DFT results

- Li$_2$PbGeTeS$_2$Se (Cm): optB88-vdW atomic volume 24.7 Å³/atom
- Sr2Mn2CuAs2O2 (I-4m2), (106) surface: DFT (r2SCAN) surface formation energy 0.98 J m⁻²
- hexagonal ZrO (P-62m), at 600 K: DFT (r2SCAN) median heat-carrier MFP 33 nm, median velocity of the phonons responsible for heat conduction 3.7 km/s, median phonon lifetime (heat-carrying modes) 8.7 ps
- Rb$_3$KNp$_2$Se$_6$ (C2/m): r2SCAN+rVV10 E above hull 37 meV/atom, cohesive energy 4.03 eV atom⁻¹, mass per unit volume 5.29 g/cm^3, DFT+SOC formation energy -1.570 eV atom⁻¹
- Pmmn TaNi3(001) on Cmcm SnSe(010): r2SCAN+rVV10 (remark: this method failed a lab check: work of separation) work of separation per unit area 1.77 J m⁻²
- La$_2$W$_4$Si$_3$GeC$_2$ (I4mm): DFT (PBEsol) mean density of states in a window of roughly ±0.4 eV centred on E$_F$ 0.445 states/eV per atom, Hill-averaged shear modulus G$_H$ 118.5 GPa, Young's modulus E in the Hill approximation 294.1 GPa, largest normal-mode wavenumber at the simulation cell's Brillouin-zone center 751.7 cm^-1, formation energy referenced to the P4/mmm phases of LaW$_2$Si$_2$C and LaW$_2$Ge$_2$C -2.152 meV/atom, Poisson's ratio (Voigt–Reuss–Hill average) 0.240
- Ag$_4$MgNi$_3$O$_8$ (R$\bar{3}$m): DFT (r2SCAN) atomic volume 11.4 Å³/atom
- Cs$_3$B$_6$H$_{12}$Se$_4$Br (P6$_3$mc): DFT (r2SCAN) (remark: signs depend on the cell's orientation) electro-optic coefficient r$_{33}$ 0.80 pm/V, electro-optic coefficient r$_{13}$ -0.52 pm/V, electro-optic coefficient r$_{51}$ -0.41 pm/V
- YbMnSi (Pnma): DFT (r2SCAN) color coordinate L* 74, a* coordinate in CIELAB color space 5, color parameter b* -2, CIE 1976 a,b chroma 5
- BaPd$_2$P$_2$ (P4/mmm): DFT (r2SCAN) phonon cut-off frequency ν$_{max}$ 351 cm^-1, average phonon wavenumber 158 cm^-1, Debye temperature from the mean lattice vibrational frequency 302 K, max. phononic bandgap width 14 cm^-1, ZPE 29.3 meV/atom, constant-volume specific heat capacity at 298 K 0.284 kJ/(kg K)
- TaNb$_2$ (001) (I4/mmm), 19.7 Å thick film: DFT (PBEsol) mean density of states in a window of roughly ±0.2 eV centred on E$_F$ 1.265 states/eV per atom
- Rb2KMoF6 (Fm-3m): hybrid DFT (HSE06) calculated bandgap 3.82 eV
- C$_7$H$_4$BrNO (P2$_1$): r2SCAN+D3(BJ)-ATM formation energy per atom -0.02 eV atom⁻¹
- FeSc$_2$NpO$_8$ (Cmmm): hybrid DFT (HSE06) calculated bandgap 2.45 eV
- LaSb$_5$O$_{12}$ (10$\bar{1}$4) (R$\bar{3}$m), terminated by half a layer of Sb, with SbO beneath: DFT (r2SCAN) E − E$_{VBM}$ of occupied surface states 0.42 eV, offset of the empty surface band minimum below the bulk CBM 1.06 eV, average surface stress (f$_{xx}$ + f$_{yy}$)/2 (positive in tension) 0.7 N/m
- Ag$_2$ZnPtS$_4$ (P1): r2SCAN+rVV10 mass per unit volume 6.44 g/cm^3, signed distance to the hull of all other phases (positive above) 46 meV/atom, cohesive energy 3.71 eV atom⁻¹, N(E$_F$) 0.02 per eV per atom
- Rh$_5$SnAs (P4/mmm): DFT (r2SCAN) Fermi-level density of states 0.89 per eV per atom
- LaPtPdAl2 (P4/nmm), (100) surface, 4.4 Å film: PET-MAD-S 1.6 (machine-learned potential) surface formation energy 1.30 J m⁻²
- CsCuHfSe$_2$S (Cmcm): r2SCAN+rVV10 shifted to the HSE06 gap calculated onset energy in excess of the band gap E$_g$ 0.03 eV, optical absorption edge at 10 μm⁻¹ (direct transitions only) 2.55 eV, 589 nm absorption coefficient due to k-conserving transitions 3.7 per μm, ideal PCE at 0.5 μm absorber thickness (direct transitions only) 31.6 %
- CsVI$_6$ (C2/m): DFT (r2SCAN) (remark: doubtful: it relaxed to a cell whose proportions differ from the given one's by over 8%) frequency of the lowest Γ-point optical mode (negative values denote imaginary frequencies) 23.43 cm^-1
- RbLi2BiBrCl5 (P1, No. 1): DFT (PBEsol) orientationally averaged electronic relative permittivity ε$_r$,∞ 3.005, orientationally averaged refractive index in the long-wavelength limit 1.734
- CsRbSn2O3 (R-3m): DFT (LDA) frequency of the lowest Γ-point optical mode (negative values denote imaginary frequencies) 44.02 cm^-1
- Zn$_3$ScN$_3$ (R$\bar{3}$): DFT (r2SCAN) mass per unit volume 5.83 g/cm^3, signed distance to the hull of all other phases (positive above) 104 meV/atom, cohesive energy 3.80 eV atom⁻¹
- P-3m1 Sc2C(10-10) on P2/c YTaO4(001): r2SCAN+rVV10 with HSE06 band edges (remark: this method failed a lab check: a barrier's change between two metals on one substrate) electron barrier height 0.59 eV, hole barrier height 5.04 eV
- SrCa2P2 (P-3m1), interstitial Sr: hybrid DFT (HSE06) (remark: further charges may be stable) transition level ε(+2/+1) measured from the VBM 2.07 eV, transition level ε(+2/+1) measured down from the CBM 0.25 eV, transition level ε(+1/0) measured from the VBM 2.26 eV, transition level ε(+1/0) measured down from the CBM 0.06 eV
- ZrNbW$_4$ (F$\bar{4}$3m): DFT (r2SCAN) 400–700 nm absorption cross section per volume of a sphere in water in the small-particle limit 8.2 μm²/μm³, 700–1350 nm absorption cross section per volume of a sphere in water in the small-particle limit 3.1 μm²/μm³
- Pd$_2$Ag$_5$Au$_4$ (P2/m): DFT (r2SCAN) Pd 4d PDOS per atom integrated over occupied states 9.5, occupied Pd 4d band centre relative to E$_F$ -2.26 eV, Ag 4d PDOS per atom integrated over occupied states 9.9, occupied Ag 4d band centre relative to E$_F$ -4.54 eV, Au 5d PDOS per atom integrated over occupied states 9.8, occupied Au 5d band centre relative to E$_F$ -4.23 eV
- Y$_3$In$_3$TiSe$_8$ (R$\bar{3}$m): r2SCAN+rVV10 real permittivity ε′ at 633 nm 7.7, imaginary part of the relative permittivity at 633 nm 3.2
- Pd$_9$SnSb$_2$ (P4/mmm): DFT (r2SCAN) N_4d(E$_F$) of Pd in states/(eV·Pd atom) 0.40, N_5s(E$_F$) of Sn in states/(eV·Sn atom) 0.044, N_5p(E$_F$) of Sn in states/(eV·Sn atom) 0.36, N_5s(E$_F$) of Sb in states/(eV·Sb atom) 0.051, N_5p(E$_F$) of Sb in states/(eV·Sb atom) 0.85
- Pd2AuAl3 (P4/mmm): DFT (r2SCAN) reflectivity at 450 nm 56 %, reflectivity at 550 nm 53 %, reflectivity at 633 nm 51 %, reflectivity at 650 nm 51 %
- CaBi2Ta2O9 (C2/m): r2SCAN shifted to the HSE06 gap refractive index in the long-wavelength limit 2.20, optical permittivity ε$_{opt}$ 4.82, index of refraction n for 589 nm light 2.26, static electronic birefringence 0.102, birefringence at 589 nm 0.117, Abbe value 26
- LaIrAsF (P4/nmm): DFT (r2SCAN) calculated electronic band gap E$_g$ with SOC included 0.00 eV